Calculated properties

Calculations on Ca4Cd3Ag (#229) with MS-B86bl (remark: doubtful: it includes the strain energy of another functional's geometry) yield an energy of mixing from CaAg and CaCd in the Pm-3m structure of 10.01 meV/atom.